Simulation summary

| crystal | space group | theory | result |
|---|---|---|---|
| PtRh3 | Cmmm | DFT (r2SCAN) | conventional cell volume (8 atoms) 112.9 Å³ |
| NbRu5NiAl5 | I-4m2 | HSEsol+SOC | conventional cell volume (Z = 2) 314.8 Å³ |
| VAgBaNaSe4 | I-4 | DFT (PBEsol) | cell volume 422.1 Å³; number of atoms in the cell 16 |
| potassium manganese trichloride | Pnma | r2SCAN+U+rVV10 | conventional cell volume 486.6 Å³; number of atoms in the cell 20 |
| ordered YAgZr0.5Ti0.5S4 | C2/m | hybrid DFT (HSE06) | unit cell volume 640.8 Å³; number of atoms in the cell 28; volume per atom 22.89 Å³ |
| ordered MgSe0.2Te0.8 | I-4 | DFT (PBE) | unit cell volume 670.1 Å³; number of atoms in the cell 20; volume per atom 33.50 Å³ |
| rubidium potassium scandium chloride RbK2ScCl6 | R-3 | MACE-MPA-0 (machine-learned potential) | unit cell volume (hexagonal axes, 30 atoms) 997.6 Å³ |
| antifluorite dirubidium sulfide | Fm-3m | SevenNet-0 (machine-learned potential) | volume of the conventional unit cell (12 atoms) 481.7 Å³; volume per atom 40.14 Å³ |
| zinc-blende aluminium arsenide | F-43m | DFT (PBEsol) | volume of the conventional unit cell (8 atoms) 183.0 Å³ |
| Ta-Ni-Al compound TaNi6Al | P4/mmm | DFT (PBEsol) | volume of the unit cell (8 atoms) 91.07 Å³ |
| ordered Cs2ZnTe0.5S1.5 | Pmc21 | HSEsol | unit cell volume 669.6 Å³; number of atoms in the cell 20 |
| iridium zinc boride Ir7Zn5B3 | Pmma | DFT (r2SCAN) | volume of the conventional unit cell (Z = 2) 373.2 Å³; volume per atom 12.44 Å³ |
| calcium gadolinium nickel boride CaGdNi8B2 | P6/mmm | PBE+U | unit cell volume 150.7 Å³; number of formula units Z 1; volume per atom 12.56 Å³ |
| AlBCSe | P3m1 | rev-vdW-DF2 | conventional cell volume 50.26 Å³; number of formula units Z 1 |
| post-aragonite calcium carbonate | - | DFT (PBEsol) | volume of the unit cell 104.1 Å³; number of atoms in the cell 10 |
| sudburyite (palladium monoantimonide) | - | PET-OMat-S (machine-learned potential) | cell volume V (4 atoms) 84.27 Å³ |